Simulation summary

monoclinic RbLiCuAs [P21/m] by DFT (r2SCAN) -> unit cell volume 205.4 Å³, number of atoms in the cell 8
rhombohedral Cd2Mg3S4Te [R3m] by PW91 -> unit cell volume (hexagonal axes) 793.5 Å³, number of formula units Z 3, volume per atom 26.45 Å³
Cs3CuF6 [P-1] by SevenNet-l3i5 (machine-learned potential) (remark: doubtful) -> unit cell volume 212.7 Å³, number of formula units Z 1
monoclinic Cu2Pd5 [C2/m] by DFT-PBEsol -> unit cell volume (Z = 2) 192.1 Å³
LaRh3As [I4mm] by DFT (r2SCAN) -> unit cell volume 182.2 Å³, number of atoms in the cell 10, volume per atom 18.22 Å³
cubic BeZn3Te4 [P-43m] by DFT (r2SCAN) -> unit cell volume (Z = 1) 214.2 Å³, volume per atom 26.77 Å³
cubic CaPd2Sb [Fm-3m] by DFT-PBE -> unit cell volume 313.9 Å³, number of formula units Z 4, volume per atom 19.62 Å³
monoclinic SrPb2Br5Cl [Cm] by DFT-PBEsol -> unit cell volume (Z = 2) 603.5 Å³
tetragonal GaAlP2 [I-42d] by PET-OMat-S (machine-learned potential) -> unit cell volume 334.1 Å³, number of formula units Z 4, volume per atom 20.88 Å³
CoNi2Cu2 [P-3m1] by DFT (r2SCAN) -> unit cell volume 54.49 Å³, number of atoms in the cell 5
trigonal CaAl2Si2O8 [P-3c1] by DFT (r2SCAN) -> unit cell volume 333.1 Å³, number of formula units Z 2, volume per atom 12.81 Å³
Zr3SiN [Cmcm] by PET-OMat-S (machine-learned potential) -> unit cell volume (Z = 4) 331.8 Å³
triclinic Cs3TaSe6 [P1] by DFT (r2SCAN) -> unit cell volume (Z = 2) 778.4 Å³, volume per atom 38.92 Å³
triclinic Sr2Si3GeO10 [P-1] by DFT-PBEsol -> unit cell volume 175.1 Å³, number of formula units Z 1
orthorhombic Re5In [Cmmm] by DFT-PBEsol -> unit cell volume (12 atoms) 183.8 Å³
rhombohedral SrRhCl6 [R-3m] by SevenNet-0 (machine-learned potential) -> unit cell volume (hexagonal axes, 24 atoms) 703.7 Å³